| compound | case | functional | EB measured from E_VBM [eV] |
|---|---|---|---|
| 6H-SiC | inner-shell 2p3/2 electrons of Si atoms | HSE06 | 98.82 |